Simulation summary

Crystal, Space group, Case, Theory, Remark, Result
rhombohedral Sr₆BiAl(BO₃)₆, R3̄, electrons as charge carriers, r2SCAN + SOC, "The electrons are so heavy that they may hop rather than move in bands, which the calculation assumes", 900 K Seebeck coefficient when doped to 1e+18 carriers per cubic centimeter -733 μV K⁻¹; 900 K Seebeck coefficient when doped to 1e+19 carriers per cubic centimeter -535 μV K⁻¹; 900 K Seebeck coefficient when doped to 1e+20 carriers per cubic centimeter -335 μV K⁻¹; 900 K Seebeck coefficient when doped to 1e+21 carriers per cubic centimeter -120 μV K⁻¹
RbAl(NH2)4, P4/n, holes, HSE06 + SOC, "The holes are so heavy that they may hop rather than move in bands, which the calculation assumes", 900 K Seebeck coefficient when doped to 1e+18 carriers per cubic centimeter 820 μV K⁻¹; 900 K Seebeck coefficient when doped to 1e+19 carriers per cubic centimeter 622 μV K⁻¹; 900 K Seebeck coefficient when doped to 1e+20 carriers per cubic centimeter 423 μV K⁻¹; 900 K Seebeck coefficient when doped to 1e+21 carriers per cubic centimeter 221 μV K⁻¹
rhombohedral AgBS₂, R3c, electrons as charge carriers, r2SCAN + SOC, -, 900 K Seebeck coefficient when doped to 1e+18 carriers per cubic centimeter -764 μV K⁻¹; 900 K Seebeck coefficient when doped to 1e+19 carriers per cubic centimeter -566 μV K⁻¹; 900 K Seebeck coefficient when doped to 1e+20 carriers per cubic centimeter -368 μV K⁻¹; 900 K Seebeck coefficient when doped to 1e+21 carriers per cubic centimeter -169 μV K⁻¹
rhombohedral HgGaSbTe, R3m, electrons as charge carriers, HSE06 + SOC, -, 900 K Seebeck coefficient when doped to 1e+18 carriers per cubic centimeter -82 μV K⁻¹; 900 K Seebeck coefficient when doped to 1e+19 carriers per cubic centimeter -121 μV K⁻¹